Simulation summary

At the DFT-HSE06 level, orthorhombic BeSiN2 (Pca21, no. 29) shows a unit cell volume of 264.6 Å³, a number of atoms in the cell of 32 and a volume per atom of 8.270 Å³.

According to r2SCAN+rVV10, tetragonal GaCuGeTe4 (I-4, no. 82) has a unit cell volume (Z = 2) of 405.0 Å³.